Compound & Symmetry & Method & Unit cell volume [Å³] & Number of atoms in the cell \\
\hline
SrTiB$_{4}$C$_{4}$ & P4/m, no. 83 & PET-OMAD-S (machine-learned potential) & 96.45 & 10 \\